Formula & Space group & System & Functional & Result & experiment \\
\hline
fcc silver & - & - & r²SCAN & density of states within about 0.4 eV of the Fermi energy 0.256 states/eV per atom; free-carrier plasma energy averaged over all directions 9.340 eV; orientation-averaged ρλ product 8.500 10⁻¹⁶ Ω m² & plasma energy = 9.12 eV (Drude model) \\
cubic InSc7 & Fm-3m & neutral scandium vacancy defect (next to 12 Sc), cell size N_atoms = 32 & GGA-PBEsol & density of states within about 0.4 eV of the Fermi energy 1.711 states/eV per atom & - \\